Simulation summary

Y5Ir2Ga (Fmmm), La substituting for Y (3-fold site), 1 in 20 by SOGGA -> N(E) within ~0.4 eV of EF 0.953 states/eV per atom